Calculated properties

| compound | space group | case | theory | remark | result |
|---|---|---|---|---|---|
| Sr6Pt2Au | P-31m, no. 162 | -1.2% biaxial strain in the (0001) plane | r2SCAN | - | average volume per atom 38.5 Å^3/atom |
| Rb3Cu2NiCl9 | P-3m1, no. 164 | - | r²SCAN+U | - | P(EF) 100 % |
| Bi2FeScO6 | P4/mmm, no. 123 | - | PBEsol | - | formation energy per atom -1.63 eV per atom |
| CuAl2AsSe2 | I-4m2, no. 119 | p-type transport | HSE06 + SOC | - | maximum PF/τ at room temperature with a Seebeck coefficient of at least 100 μV/K in magnitude 11 ×10¹⁰ W/(m K² s) |
| SrBe2As2 | P-3m1 | - | r²SCAN shifted to the HSE06 gap | - | n(0) 2.99; optical dielectric constant 8.96; refractive index at a wavelength of 589 nm 3.55; long-wavelength birefringence 0.157; 589 nm birefringence 0.538; absorption threshold for vertical transitions at α = 1 μm⁻¹ 2.12 eV |
| CuAuBr4 | C2/c | - | HSE06 | - | theoretical energy band gap 0.78 eV |
| Zn5Al2S8 | I-4m2 | electrons | r²SCAN + SOC | - | maximum PF/τ at room temperature with a Seebeck coefficient of at least 100 μV/K in magnitude 2.0 ×10¹⁰ W/(m K² s); maximum PF/τ at 600 K with a Seebeck coefficient of at least 100 μV/K in magnitude 5.7 ×10¹⁰ W/(m K² s) |
| PbWF6 | Fm-3m, no. 225 | - | r2SCAN | - | average volume per atom 21.6 Å^3/atom |
| RuAsO4 | I41md, no. 109 | - | HSE06 | - | optical dielectric constant 7.29; RI 2.70; linear birefringence 0.242; R (below Eg) 0.211; clamped-ion polarisability 9.80 Å³ per formula unit |
| Ag2W2O7 | P-1, no. 2 | S replacing O, site 2i at 0.17 0.51 0.7 | HSE06 | further charges may be stable | trap level Et − Ev (+2/0) 0.48 eV; trap depth Ec − Et (+2/0) 2.38 eV |
| NaCl-type MnTe(111) slab | - | terminated by a half layer of Mn over Te | r²SCAN+rVV10 | - | occupied surface-state energy relative to the VBM 0.24 eV; isotropic surface stress f (tensile positive) -1.5 N/m |
| ZnMnGeO4 | Pnma, no. 62 | - | r²SCAN+U | - | Zn-projected mean phonon frequency 166 cm-1; Mn-projected mean phonon frequency 187 cm-1; Ge-projected mean phonon frequency 293 cm-1; O-projected mean phonon frequency 440 cm-1 |
| CaCuSi | P-6m2, no. 187 | - | r2SCAN | - | R(450 nm) 60 %; R(550 nm) 67 %; R(633 nm) 58 %; R(650 nm) 55 % |
| PrNiSb2 | P4/nmm, no. 129 | - | r2SCAN | - | density 7.67 g/cm³ |
| Fm-3m TiN(100) on Amm2 BaTiO3(100) | - | - | r²SCAN+rVV10 | this method failed a lab check: work of separation | work of separation (WoS) 1.67 J/m^2 |
| SrPdIn2Sn | I4mm | - | r2SCAN | - | formation energy per atom -0.63 eV per atom |
| Ba4Zr3TiO12 | I4mm, no. 107 | vacancy on the Zr sublattice, site 2a at 0 0 0.25, in the growth that favours it most | r²SCAN with HSE06 band edges | By its imaginary polar vibration the perfect crystal would distort at 0 K, and these numbers are for the undistorted form | E_f(q = -4, EF = E_VBM) 10.60 eV |
| Sr3In2Ga9 | Immm | - | r2SCAN | - | ρλ along the worst axis 21.4 ×10⁻¹⁶ Ω m² |
| Be2GeSiAs4 | I-4, no. 82 | - | r2SCAN | - | bulk modulus 80 GPa |
| CsPdO6I | P312, no. 149 | - | r2SCAN | - | modulus of rigidity (Hill average) 24.48 GPa; VRH-averaged elastic modulus E 64.09 GPa; single-crystal elastic constant C11 145.2 GPa; single-crystal elastic constant C12 69.19 GPa; single-crystal elastic constant C13 20.34 GPa |
| ThTe3 | P21/m | - | r²SCAN + SOC | The undoped crystal's own electrons and holes change the coefficient by 10 μV/K or more up to 10¹⁹ per cm³ at 600 K and up to 10²⁰ at 900 K, and the second set's often at heavier doping and lower temperature too. Those values, of which some even have their sign reversed, hang on the gap, and on giving electrons and holes the same relaxation time. r2SCAN usually makes a gap too narrow | smallest principal value of intrinsic σ/τ at room temperature 8e-05 ×10¹⁸ per Ω m s; smallest principal value of intrinsic σ/τ at 600 K 0.021 ×10¹⁸ per Ω m s; smallest principal value of intrinsic σ/τ at 900 K 0.14 ×10¹⁸ per Ω m s |
| YRhCu4 | Cmmm | - | r2SCAN | - | ε″ (interband, 3 eV) 9.9; ε″ (interband, 5 eV) 5.6 |
| Sr3P6O6N8 | P-3 | - | r²SCAN shifted to the HSE06 gap | - | n(0) 1.85; optical dielectric constant 3.43; refractive index at a wavelength of 589 nm 1.88; long-wavelength birefringence 0.007; 589 nm birefringence 0.010; reciprocal dispersive power 56 |
| Cu2CdSiS4 | I-42m, no. 121 | conduction electrons | r²SCAN + SOC | - | Seebeck coefficient at room temperature and a carrier concentration of 1e+18 cm⁻³ -301 μV K⁻¹; Seebeck coefficient at room temperature and a carrier concentration of 1e+19 cm⁻³ -127 μV K⁻¹; Seebeck coefficient at room temperature and a carrier concentration of 1e+20 cm⁻³ -35 μV K⁻¹ |